lead tin selenide (PbSn3Se4) (Cmmm); PET-OMat-S (machine-learned potential); cell volume 453.7 Å³; number of formula units Z 2; volume per atom 28.36 Å³
cubic SrF2 (Fm-3m); DFT (PBEsol); cell volume (12 atoms) 190.8 Å³; volume per atom 15.90 Å³
MoNi2Cu (Pmma); DFT (r2SCAN); conventional cell volume (24 atoms) 285.6 Å³
tin lead silicide (SnPb5Si2) (I-4); HSE12s; cell volume (Z = 2) 548.5 Å³; volume per atom 34.28 Å³
ordered GaP0.5As0.5 (Cm); HSEsol; volume of the unit cell 505.4 Å³; number of atoms in the cell 24; volume per atom 21.06 Å³
Y-Zr-Ag compound Y2ZrAg3 (P-3m1); N12; conventional cell volume 132.7 Å³; number of atoms in the cell 6
Fe-Mn-Pd compound Fe2MnPd (Fm-3m); rVV10; conventional cell volume (Z = 4) 213.0 Å³
Cd2Hg2ZnTe5 (R3m); DFT (r2SCAN); cell volume (hexagonal axes) 1020 Å³; number of atoms in the cell 30
cesium manganese tungsten bromide (CsMnWBr6) (F-43m); r²SCAN+rVV10; volume of the unit cell 1158 Å³; number of atoms in the cell 36
HfTi2N3 (Cmcm); DFT (r2SCAN); conventional cell volume (Z = 4) 247.4 Å³; volume per atom 10.31 Å³
barium nickel phosphide (BaNi2P2) (I4/mmm); DFT (PBEsol); unit-cell volume 176.6 Å³; number of atoms in the cell 10
Rh-Cu-Al compound RhCuAl2 (P4/mmm); PET-OMAD-S (machine-learned potential); unit cell volume 51.97 Å³; number of formula units Z 1